With r²SCAN+rVV10, we obtain for C4H7Al3FN2O12P3 (P-1) a conventional cell volume of 747.5 Å³ and a number of formula units Z of 2.

With r2SCAN, we obtain for ZGP (ZnGeP2) (P-4m2) a conventional cell volume of 79.44 Å³ and a number of atoms in the cell of 4.

Calculations on BaNCTeCl (P2_1/m) with PBE yield a conventional cell volume of 284.6 Å³ and a number of atoms in the cell of 10.

With r2SCAN, we obtain for Hf6ZnSe2 (P-62m) a conventional cell volume (9 atoms) of 172.5 Å³.

Calculations on CuAl3 (P4/mmm) with r2SCAN yield a conventional cell volume of 58.31 Å³ and a number of atoms in the cell of 4.

Calculations on TaCoGe (Pnma) with r2SCAN yield a conventional cell volume of 165.2 Å³ and a number of formula units Z of 4.

With PET-MAD-S 1.6 (machine-learned potential), we obtain for Mg2Zn2SeTe3 (Pmm2) a conventional cell volume of 234.2 Å³, a number of formula units Z of 1 and a volume per atom of 29.27 Å³.

With r2SCAN, we obtain for SrIr3B2 (P6/mmm) a conventional cell volume of 82.14 Å³ and a number of formula units Z of 1.

With PBEsol, we obtain for Zr2NiGeSi (C2/m) a conventional cell volume (20 atoms) of 321.2 Å³.

With r²SCAN+rVV10, we obtain for Tl2Ni3F8 (R-3m) a conventional cell volume (hexagonal axes) of 609.6 Å³ and a number of atoms in the cell of 39.

With r2SCAN, we obtain for MnSiPO (Pmc21) a conventional cell volume (Z = 4) of 262.2 Å³.

With HSE06+D3, we obtain for BiGeTe3 (P-31m) a conventional cell volume of 313.2 Å³ and a number of formula units Z of 2.

With PBEsol, we obtain for Al4NAs2P (R3m) a conventional cell volume (hexagonal axes, 24 atoms) of 453.0 Å³.

Calculations on In8AsP3Sb4 (P3m1) with PBEsol yield a conventional cell volume of 483.3 Å³ and a number of atoms in the cell of 16.

With r²SCAN+D3(BJ)-ATM, we obtain for In3GaAs4 (Amm2) a conventional cell volume of 427.4 Å³ and a number of formula units Z of 2.

Calculations on strontium diiodide (SrI2) (P6_3/mmc) with HSE06 yield a conventional cell volume (6 atoms) of 234.9 Å³ and a volume per atom of 39.14 Å³.

With HSE06, we obtain for GaGePb (R-3m) a conventional cell volume (hexagonal axes) of 506.4 Å³ and a number of formula units Z of 6.

With PBEsol, we obtain for Ti2Nb3N5 (P-6m2) a conventional cell volume of 102.2 Å³ and a number of formula units Z of 1.

Calculations on HfNbCN (R3m) with PBEsol yield a conventional cell volume (hexagonal axes, 12 atoms) of 135.4 Å³ and a volume per atom of 11.29 Å³.

With r²SCAN+rVV10, we obtain for BiTa7O19 (P-6c2) a conventional cell volume (54 atoms) of 668.5 Å³.

With r2SCAN, we obtain for TiTa3C (P2_1/m) a conventional cell volume of 1226 Å³ and a number of atoms in the cell of 80.

With SCAN+rVV10, we obtain for CsNbF6 (R-3m) a conventional cell volume (hexagonal axes, 24 atoms) of 427.0 Å³.

With r²SCAN+rVV10, we obtain for Sn5Ge3O8 (Pmm2) a conventional cell volume (16 atoms) of 254.0 Å³.

Calculations on Nb4MoWC2N4 (Cm) with TM yield a conventional cell volume of 257.5 Å³ and a number of atoms in the cell of 24.

Calculations on B2 GdZn with PET-OMat-S (machine-learned potential) yield a conventional cell volume (2 atoms) of 47.06 Å³.

With r²SCAN+rVV10, we obtain for Mg8Cd16Zn7MoSe32 (C2) a conventional cell volume of 3368 Å³ and a number of atoms in the cell of 128.

Calculations on Mg3Tm3Cr8 (Immm) with PBE yield a conventional cell volume (28 atoms) of 520.0 Å³.

With MACE-MPA-0 (machine-learned potential), we obtain for Ti5Co (Cmmm) a conventional cell volume of 185.9 Å³, a number of atoms in the cell of 12 and a volume per atom of 15.49 Å³.

With HSE06+D3(BJ), we obtain for N4I3BrCl4 (P-1) a conventional cell volume of 364.8 Å³, a number of formula units Z of 1 and a volume per atom of 30.40 Å³.

Calculations on MgAu2Sn (Fm-3m) with mBEEF yield a conventional cell volume of 299.5 Å³ and a number of atoms in the cell of 16.

With r2SCAN, we obtain for NaY11Zr3TcO24 (P1) a conventional cell volume (40 atoms) of 566.4 Å³.

Calculations on Pb3SnSe4 (R-3m) with PBEsol yield a conventional cell volume (hexagonal axes, Z = 3) of 668.6 Å³ and a volume per atom of 27.86 Å³.